Calculated properties

Cu3 Ge4 Ni1 Y2 [P-4m2] by DFT-r2SCAN -> real dielectric function ε_1(633 nm) -2.4, imaginary relative permittivity (2nk) at 633 nm 17
(01-14) Au1 La6 Te5 surface [P-3m1] by DFT-r2SCAN -> ΔE_ads of undissociated H2 at the r²SCAN level -0.13 eV
Ga1 La2 N3 [C2/c], V_La, 8f site at (0.24, 0.21, 0.85) by r2SCAN with HSE06 band edges -> number of unpaired electrons in the 0 charge state 1, number of unpaired electrons in the -1 charge state 0.00, number of unpaired electrons in the -3 charge state 0.00
Ba1 Sr12 [I4/m] by DFT-r2SCAN -> density of states at the Fermi level 0.75 per eV per atom
B2 Ta2 V3 [C2/m] by DFT-r2SCAN -> formation energy -0.5 eV per atom
C4H7InO5 [Cmcm], holes by HSE06 with spin–orbit coupling -> (S²σ/τ)_max at T = 300 K 4.9 ×10¹⁰ W/(m K² s), (S²σ/τ)_max at T = 600 K 6.9 ×10¹⁰ W/(m K² s), (S²σ/τ)_max at T = 900 K 6.9 ×10¹⁰ W/(m K² s)
Hf5 Pt1 Zn4 [P4/mmm] by DFT-r2SCAN -> ρλ product along the least favorable axis 34.2 ×10⁻¹⁶ Ω m²
Cu4 Ge1 Si3 Sr2 [P-4m2] by DFT-r2SCAN -> imaginary part of the dielectric constant due to interband transitions at 0.5 eV 47, imaginary part of the dielectric constant due to interband transitions at 0.75 eV 26, imaginary part of the dielectric constant due to interband transitions at 1 eV 17, imaginary part of the dielectric constant due to interband transitions at 1.25 eV 20, imaginary part of the dielectric constant due to interband transitions at 1.5 eV 15, imaginary part of the dielectric constant due to interband transitions at 2 eV 7.9
GaPAs (As content 10.9%) [F-43m], random solid solution by DFT-HSE06 -> calculated band gap 2.2 eV
cubic double perovskite Sr2CaWO6 by DFT-r2SCAN -> EFG V_zz (Sr) 0.00 ×10²¹ V/m², EFG V_zz (Ca) 0.00 ×10²¹ V/m², EFG V_zz (W) 0.00 ×10²¹ V/m², EFG V_zz (O) -1.29 ×10²¹ V/m², η of the EFG at O 0.00, abs(C_Q) for O 0.798 MHz
Au4 P10 Sn1 [R3m], electron transport by HSE06 with spin–orbit coupling -> S at carrier concentration 1e+18 cm⁻³ and T = 900 K -14 μV K⁻¹, S at carrier concentration 1e+19 cm⁻³ and T = 900 K -21 μV K⁻¹, S at carrier concentration 1e+20 cm⁻³ and T = 900 K -70 μV K⁻¹
dicobalt boride [I4/mcm], spin polarisation off by DFT (LDA) -> mean density of states in a window of roughly ±0.4 eV centred on E_F 1.559 states/eV per atom